Compound; Space group; Case; Theory; Remark; Result
orthorhombic lanthanum dititanate; Cmc2_1, #36; (010)-oriented surface, outermost layer O, subsurface LaO, from the bulk band edges; HSE06; -; conduction band minimum below the vacuum level 3.04 eV
C8H6Cl2Cu2N4; P21/c; -; r2SCAN+rVV10; -; "effective electron mass at 18° to the c direction 1.9 m_0; m_n* at 18° to the bc-plane normal 4.4 m_0; electron mass parallel to the b-axis 12 m_0"
orthorhombic MnFe; Imma, #74; -; r²SCAN; -; "intraband plasma frequency 3.56 eV; root-mean-square Fermi velocity 3.53 ×10⁵ m/s; λ × ρ_0 15.0 ×10⁻¹⁶ Ω m²; plasma frequency along the direction where it is lowest 2.03 eV; largest principal plasma frequency 4.76 eV; ρλ product along the best axis 8.86 ×10⁻¹⁶ Ω m²"
Ru2O2IBr3; P1; on the lattice of Nb2O2IBr3; LDA; -; DOS near E_F (about ±0.2 eV) 0.481 states/eV per atom
rhombohedral AgSbS3; R-3, #148; -; r2SCAN+rVV10; -; "m*_DOS (electrons) 0.15 m_0; effective density of states at the conduction band edge at 300 K 1.5e+18 cm⁻³; spacing of the two lowest CBs 0.57 eV; effective mass of holes 0.84 m_0; m*_DOS,h 3.7 m_0; N_V (300 K) 1.8e+20 cm⁻³"
MgPt6Pd; Fm-3m; -; r²SCAN; -; DOS near E_F (about ±0.4 eV) 0.942 states/eV per atom
monoclinic Ga2B2AsBi3; C2, #5; -; PBEsol; -; volume 23.2 A^3/atom
Rb3Co2PaO6; C2/m; -; r2SCAN+U; -; "N_V (300 K) 1.6e+20 cm⁻³; ΔE to next VB (same spin) 0.00 eV; energy spacing ΔE between the α- and β-spin valence-band tops 0.20 eV"
Ag2InAlSe4; I-4; -; r2SCAN+rVV10 and r2SCAN; signs depend on the cell's orientation; "piezoelectric strain coefficient d14 20.4 pC/N; piezoelectric strain coefficient d15 -0.5 pC/N; piezoelectric strain coefficient d31 -1.6 pC/N; piezoelectric strain coefficient d36 7.0 pC/N"
V2NiRh; Cmcm; +2% uniaxial strain along [100]; PBEsol; -; "DOS near E_F (about ±0.2 eV) 1.103 states/eV per atom; strain energy per atom 1.912 meV per atom; stress along the uniaxial loading direction (positive for tension) 2.628 GPa"
fluorite cadmium(II) fluoride; Fm-3m, #225; -; r²SCAN; -; frequency of the lowest Γ-point optical mode (negative values denote imaginary frequencies) 231.8 cm-1
SrB2C2; I4/mcm; -; PBEsol; -; "elastic stiffness coefficient c33 153.2 GPa; elastic stiffness coefficient c44 61.36 GPa; Hill-averaged Poisson ratio 0.210; aggregate compressional wave velocity V_P 8.309 km s⁻¹; polycrystalline shear wave velocity 5.034 km s⁻¹; Debye temperature (elastic) 731.6 K"
monoclinic Ni3OF5; Pm, #6; -; r2SCAN+U; -; ΔH_f -1.99 eV atom⁻¹
SrHg5; P6/mmm; -; r²SCAN; -; volume 27.6 A^3/atom
orthorhombic PbSe3; Pnma, #62; -; r2SCAN+rVV10; -; "Pb 6s contribution to N(E_F) in states per eV per Pb atom 0.002; Pb 6p contribution to N(E_F) in states per eV per Pb atom 0.013; Se 4p contribution to N(E_F) in states per eV per Se atom 0.011"
tetragonal LaY2Ag; P4mm, #99; -; r²SCAN; -; "principal EFG component V_zz at the La site -2.46 ×10²¹ V/m²; η_Q(La) 0.00; magnitude of e²qQ/h at the La site 12.2 MHz; highest-frequency La NQR line 2.62 MHz; principal EFG component V_zz at the Ag site -5.89 ×10²¹ V/m²; η_Q(Ag) 0.00"
monoclinic MoNiPt6; C2/m, #12; -; r²SCAN; -; "stiffness matrix element C11 369 GPa; stiffness matrix element C12 209 GPa; stiffness matrix element C13 189 GPa; stiffness matrix element C22 357 GPa; stiffness matrix element C23 215 GPa; stiffness matrix element C33 389 GPa"
TaN(11-20) (P-62m) contact on cubic AlSb(100); -; -; r2SCAN+rVV10 with HSE06 band edges; this method failed a lab check: a barrier's change between two metals on one substrate; "Schottky barrier to the conduction band 0.84 eV; Schottky barrier to the valence band 0.71 eV"
ZrPdP; Pnma; -; r²SCAN; -; "principal EFG component V_zz at the Zr site 1.33 ×10²¹ V/m²; η_Q(Zr) 0.88; magnitude of e²qQ/h at the Zr site 5.68 MHz; highest-frequency Zr NQR line 1.53 MHz; principal EFG component V_zz at the P site 4.58 ×10²¹ V/m²; η_Q(P) 0.31"
FeNi6; R-3; (10-11) surface, 12.3 Å film; PBEsol; -; work function Φ 4.60 eV
orthorhombic trilithium hexafluoroaluminate; -; -; r²SCAN; -; "distance to the convex hull 0.0 meV per atom; cohesive energy 4.83 eV atom⁻¹; crystallographic density D_x 2.87 g/cm3"
tetragonal Ba2WMoO8; I-4, #82; -; r²SCAN; -; compression modulus 64 GPa
cubic La2FeGa6; Fm-3m, #225; -; r²SCAN; -; net magnetic moment μ 0.28 μB/atom
tetragonal YMnGe; P4/nmm, #129; -; r²SCAN; -; "volume-normalized absorption cross section of a small nanosphere in water (400–700 nm) 14 μm²/μm³; volume-normalized absorption cross section of a small nanosphere in water (700–1350 nm) 4.1 μm²/μm³"